TaZr₃C₂N₂ (P6̄m2) / MS1 / volume of the conventional unit cell: 95.98 Å³ / number of atoms in the cell: 8